tetragonal SrScGa (space group P4/nmm, tetragonal) by r2SCAN -> atomic volume 28.0 A^3/atom
CsCr3S5 (space group C2/m) by r2SCAN -> T_MFA 365 K, θ_CW 103 K
BaMnIrP2 (space group I-4m2) by r2SCAN -> worst-axis ρ_0λ 79.9 ×10⁻¹⁶ Ω m²
AgAuSn (space group F-43m) by HSE06 -> DOS near E_F (about ±0.2 eV) 0.329 states/eV per atom, Fermi velocity averaged over the Fermi surface 12.68 10⁵ m/s, shear modulus (VRH average) 7.79 GPa, VRH Young's modulus 22.63 GPa, elastic tensor component C11 84.42 GPa, elastic tensor component C12 74.61 GPa
orthorhombic Zr9V4S (space group Cmcm, orthorhombic) by r2SCAN -> Fermi-level density of states 1.02 per eV per atom
GdScGe (space group I4/mmm) by PBEsol -> plasma frequency of the majority-spin carriers 1.9 eV, spin-resolved plasma frequency (minority channel) 1.3 eV, spin-resolved e-ph coupling parameter λ (minority spin) 0.20, minority-spin transport electron-phonon coupling constant 0.24
orthorhombic Ba2Bi2O7 (space group Imma, orthorhombic) by r2SCAN -> B/G 1.97, longitudinal wave speed c_L 5.03 km s⁻¹, shear sound velocity 2.77 km s⁻¹, average elastic wave velocity v_m 3.09 km s⁻¹, Debye temp. 362 K, minimum lattice thermal conductivity 0.91 W m⁻¹ K⁻¹
trigonal Ti2Ni4Cu3 (space group P-3m1, trigonal) by r2SCAN -> ⟨ε_2^inter⟩ (800–2500 nm) 51
tetragonal IrCoNi2Si2 (space group P4mm, tetragonal) by SevenNet-l3i5 (machine-learned potential) -> shear modulus (VRH average) 61.66 GPa, VRH Young's modulus 170.1 GPa, elastic tensor component C11 268.9 GPa, elastic tensor component C12 233.7 GPa, elastic tensor component C13 185.3 GPa, elastic tensor component C33 366.8 GPa
monoclinic PdGeSeS2 (space group C2/m, monoclinic), S_i center, under the most favorable growth conditions for the defect by r2SCAN+rVV10 with HSE06 band edges (remark: further charges may be stable) -> defect formation energy of the 0 charge state for E_F at the valence band edge 1.83 eV, defect formation energy of the -2 charge state for E_F at the valence band edge 6.29 eV
monoclinic FeRuP4 (space group P2/m, monoclinic), 300 K by r2SCAN -> a-axis κ_ph within one 100 nm crystallite 22 W m⁻¹ K⁻¹, lattice thermal conductivity along the b axis within a single 100 nm grain 30 W m⁻¹ K⁻¹, single-grain lattice thermal conductivity κ_l (c axis, 100 nm grain) 22 W m⁻¹ K⁻¹
In4GaAl3As8 (space group I-4m2) by r2SCAN+D4 -> hole effective mass (harmonic mean over directions) 0.141 m0
cubic FeF3 (space group Pm-3m, cubic) by r2SCAN+U (remark: has imaginary modes) -> most negative phonon frequency -48 1/cm, ω_max 670 1/cm, maximum ω_LO(Γ) 670 1/cm
CaFe2O4-type BaDy2S4 by r2SCAN+rVV10 -> atomic volume 25.4 A^3/atom
monoclinic AlNbO4 (space group C2/m) by r2SCAN -> ω_max 1036 1/cm, maximum ω_LO(Γ) 1036 1/cm, DOS-weighted average phonon frequency ω_av 430 1/cm, θ_D (from mean phonon frequency) 825 K, largest gap in the phonon spectrum 41 1/cm, phonon zero-point energy E_ZP 80.0 meV atom⁻¹
orthorhombic CrP2F (space group Cmcm, orthorhombic) by r2SCAN -> density 3.49 g/cm^3